## HfTiAl6 (P4/mmm)
r2SCAN meta-GGA results
spectral position of the reflectivity minimum: 610 nm
reflectance R(λ_dip): 44 %

## largely disordered Al3Ir/hafnium oxide gate stack, with 2 interfacial O atoms per nm²
r2SCAN meta-GGA results
remark: a learned potential made the glass
Φm of the separated electrode: 4.422 eV
work of separation W_sep without relaxation: 3.468 J/m²